Simulation summary

r2SCAN+SOC run on Ba2Mg4Sn3Bi in P-4m2, neutral Bi-on-Ba antisite defect, 30-site supercell, all Δμ = 0 relative to the elemental phases (remark: doubtful: it includes the strain energy of another functional's geometry) finished: formation energy = 3.24 eV
r²SCAN run on PbAc3Ga5O14 in P321 finished: distance to the next valence band = 0.00 eV
r²SCAN run on CaAgGa in Pnma finished: volume = 21.9 Å³/atom
r2SCAN+rVV10 shifted to the HSE06 gap run on KBBr4 in Pmn21 finished: onset of direct absorption at 1 per μm = 6.19 eV, theoretical onset above band gap = 0.25 eV, onset of direct absorption at 10 per μm = 6.66 eV, direct absorption at 589 nm = 0.00 per μm, efficiency of an ideal solar cell 0.5 μm thick by direct absorption = 0.0 %
rVV10 run on FeCo3S4 in I-42m finished: bulk modulus = 50 GPa
r2SCAN+SOC run on cadmium monoxide (CdO) in P63mc, electrons in the conduction band (remark: The undoped crystal's own electrons and holes change the coefficient by 10 μV/K or more up to 10¹⁸ per cm³ at 300 K, up to 10¹⁹ at 600 K and up to 10¹⁹ at 900 K, and the second set's often at heavier doping and lower temperature too. Those values hang on the gap, and on giving electrons and holes the same relaxation time. r2SCAN usually makes a gap too narrow) finished: Seebeck coefficient at 300 K (doping 1e+18 per cm³) = -121 μV/K, Seebeck coefficient at 300 K (doping 1e+19 per cm³) = -57 μV/K
HSE06 run on Mg2CoZn2Hg in C2/m finished: formation energy = 0.06 eV/atom
r²SCAN run on Sc2GaAl5N8 in Cm, neutral vacant Al site (site 3 of 4), 32 atoms per supercell (remark: doubtful) finished: net spin moment of the cell = 3 μB
r²SCAN run on LaCoSi in P4/nmm finished: shear modulus = 35 GPa, Young's modulus = 85 GPa
GGA-PBEsol run on BaPdP in P63/mmc finished: bulk modulus = 76 GPa
HSE06 run on In2TeO6 in P321 finished: theoretical least direct gap = 3.09 eV, theoretical band gap with spin-orbit coupling = 3.09 eV
r2SCAN with HSE06's shift run on amorphous germanium-antimony-tellurium (34 at.% Ge, 31 at.% Sb and 35 at.% Te) (remark: a learned potential made the glass) finished: refractive index at 1550 nm = 5.166
r²SCAN run on Tb2BiO2 in I4/mmm finished: electrons per atom (filled shells, O 2p) = 4.8, band centre from the Fermi level (filled shells, O 2p) = -4.82 eV
r²SCAN run on Ta3AlC2 in P63/mmc, neutral C vacancy, C-rich finished: unrelaxed formation energy = 1.90 eV, change of net moment = 0.0 μB
r²SCAN run on Hf3Sn2 in P4/mbm finished: density of states within about 0.2 eV of the Fermi level = 0.642 states/eV per atom, shear modulus (Hill average) = 67.64 GPa, Young's modulus (Hill average) = 170.9 GPa, elastic constant C11 = 216.5 GPa, elastic constant C12 = 77.61 GPa, elastic constant C13 = 85.45 GPa
r²SCAN run on Sc2HfO5 in P-1, NSP calculation finished: formation energy = -3.70 eV/atom